tetragonal SrVH₂O (space group I4/mcm, tetragonal) / r²SCAN / DOS effective mass m_d* of the conduction band 5.2 m_e / N_c at room temperature 3e+20 per cm³ / ΔE to next CB (same spin) 0.17 eV / hole eff. mass 7.3 m_e / m*_DOS,h 30 m_e / N_v at room temperature 4.2e+21 per cm³
trigonal V₈Zn₂C₃N₃ (space group P3̄m1, trigonal) / r²SCAN / heat of formation -0.76 eV per atom